[r2SCAN with spin–orbit coupling] gamma-MnO₂H: orbital moments (spins along b, Mn) = -0.016 μB
[r2SCAN with spin–orbit coupling] hexagonal IrFe₃Nb₂ (P6₃/mmc): orbital moments (spins along c, Fe) = 0.066 μB, orbital moments (spins along a, Fe) = 0.085 μB
[r2SCAN with spin–orbit coupling] CeCr2Al20 (Fd-3m): orbital moments (spins along a, Ce) = -0.125 μB, orbital moments (spins along a, Cr) = -0.006 μB
[r2SCAN with spin–orbit coupling] tetragonal PtPd₂V (I4/mmm): orbital moments (spins along [1 −1 0], Pt) = -0.030 μB
[r2SCAN with spin–orbit coupling] Ti4Co3Ni (R-3m): orbital moments (spins along c, Ni) = 0.030 μB, orbital moments (spins along a, Ni) = 0.030 μB
[r2SCAN with spin–orbit coupling] Fe2CoGa (F-43m): orbital moments (spins along a, Co) = 0.076 μB
[r2SCAN with spin–orbit coupling] trigonal CrAl₂La₃O₉ (P3̄m1): orbital moments (spins along a, Cr) = -0.022 μB
[r2SCAN with spin–orbit coupling] rhombohedral CrCl₃: orbital moments (spins along a, Cr) = -0.017 μB
[r2SCAN with spin–orbit coupling] orthorhombic Rh₃Ni₂Cr₃ (Immm): orbital moments (spins along b, Ni) = 0.008 μB, orbital moments (spins along c, Ni) = 0.012 μB
[r2SCAN with spin–orbit coupling] tetragonal RhGaPdO₆ (P4₂nm): orbital moments (spins along c, Pd) = 0.007 μB, orbital moments (spins along a, Pd) = 0.004 μB, orbital moments (spins along a, Rh) = 0.022 μB
[r2SCAN with spin–orbit coupling] orthorhombic CuAgSbO₄ (Imma): orbital moments (spins along b, Ag) = 0.006 μB, orbital moments (spins along b, Cu) = 0.025 μB, orbital moments (spins along a, Ag) = 0.006 μB, orbital moments (spins along a, Cu) = 0.036 μB
[r2SCAN with spin–orbit coupling] cubic Fe₅W (F4̄3m): orbital moments (spins along a, W) = -0.010 μB
[r2SCAN with spin–orbit coupling] VFe6Rh (P4/mmm): orbital moments (spins along c, V) = -0.029 μB, orbital moments (spins along a, V) = -0.030 μB
[r2SCAN with spin–orbit coupling] tetragonal AuPt₄Pd₅ (P4/mmm): orbital moments (spins along c, Au) = 0.006 μB, orbital moments (spins along a, Au) = 0.010 μB
[r2SCAN with spin–orbit coupling] hexagonal Co₂SrSi (P6₃/mmc): orbital moments (spins along c, Co) = 0.050 μB, orbital moments (spins along a, Co) = 0.063 μB